DFT results

With GFN1-xTB (tight binding), we obtain for InB5P4As2 [P3m1] a lowest optical-branch frequency at the BZ center (negative for an imaginary mode) of 22.26 cm-1. With r2SCAN+SOC, we obtain for Ca5Ge3O11 [P-1] a valence-band spin-splitting energy of 0.00 meV, a spin-splitting parameter α of the valence band of 0.00 eV Å, a magnitude of the conduction-band spin splitting of 0.00 meV and a spin-splitting strength α in the conduction band of 0.00 eV Å. With LDA, we obtain for ordered Sn0.0625Ge0.75Si0.1875 [P3m1] ((0001) biaxial strain, ε = -1.5%) a total energy per atom referenced to zero strain of 5.402 meV per atom and a mean in-plane stress (negative in compression) of -2.598 GPa. With r²SCAN, we obtain for the (100) surface plane of Ir2Si [Pnma] (7.9 Å thick) a workfunction of 4.98 eV.